We ran r²SCAN+rVV10 on NaInNpS4 (Imma) and found that its 5s orbital population per In atom (occupied states) is 0.9, its normalized first moment of the occupied In 5s projected density of states about the VBM is -5.98 eV, its 5p orbital population per In atom (occupied states) is 1.5, its 6d orbital population per Np atom (occupied states) is 2.2, its 5f orbital population per Np atom (occupied states) is 3.9 and its normalized first moment of the occupied Np 5f projected density of states about the VBM is -0.62 eV.

We ran r2SCAN on Y3ONS2 (C2/m) (at 300 K) and found that its 50% thermal conductivity accumulation frequency at 100 nm grain size is 86 cm^-1 and its 90% thermal conductivity accumulation frequency at 100 nm grain size is 186 cm^-1.

We ran HSE06 + SOC on holes in Cu2AlBS4 (I-4) and found that its maximum power factor per unit relaxation time (PF/τ) at room temperature is 23 ×10¹⁰ W/(m K² s), its maximum power factor per unit relaxation time (PF/τ) at 600 K is 50 ×10¹⁰ W/(m K² s) and its maximum power factor per unit relaxation time (PF/τ) at 900 K is 61 ×10¹⁰ W/(m K² s).

When V2Fe5 (I4/mmm) is calculated with r2SCAN, the EFG V_zz (V) is 2.24 ×10²¹ V/m², the quadrupole asymmetry parameter for vanadium is 0.00, the V quadrupolar coupling magnitude is 2.81 MHz and the highest V NQR frequency is 0.603 MHz.

We ran r²SCAN+rVV10 on a cubic cadmium telluride (111)B/monoclinic LSO(11-1) stack and found that its interface separation energy is 0.853 J/m^2, its d_min (film–substrate) is 2.21 Å and its interface dipole (ID) is 1.18 eV.

When B3N2As (I-4m2) is calculated with PBEsol, the wavenumber of the lowest-lying optical phonon at the Brillouin zone centre (negative if imaginary) is 255.0 cm^-1, the directionally averaged lattice thermal conductivity κ_L at room temperature is 113.6 W/mK, the in-plane (⊥ c) lattice thermal conductivity at room temperature is 137.0 W/mK and the isotropic average of the lattice thermal conductivity tensor at room temperature in the absence of isotopic disorder is 118.2 W/mK.

When Na3TaF8 (C2/c) is calculated with r2SCAN, the second-order elastic constant C46 is 3.6 GPa.

We ran r²SCAN+rVV10 on Tl3YPu2Te6 (C2/m) and found that its Pu-projected spin moment magnitude from a calculation with spin-orbit coupling is 4.79 Bohr magnetons.

We ran r2SCAN on ZrPtH (P4/nmm) and found that its partial DOS of Zr 4d states at E_F per eV and Zr atom is 0.53, its partial DOS of Pt 5d states at E_F per eV and Pt atom is 0.14 and its partial DOS of H 1s states at E_F per eV and H atom is 0.021.

We ran PET-OMAD-S (machine-learned potential) on La2CuO4 (Cmce) (+1% biaxial strain in the (001) plane) (remark: doubtful: it relaxed to a cell whose proportions differ from the given one's by over 8%) and found that its energy relative to the unstrained structure is 2.394 meV/atom and its mean in-plane stress (negative in compression) is 1.580 GPa.

We ran r²SCAN+D3(BJ)-ATM on Hf3Zn2CdGa6 (C2/m) and found that its calculated bandgap is 0.0 eV.

We ran HSE12s on FeCo4Zn3 (P4/mmm) and found that its magnetization M is 1.5 μB per atom.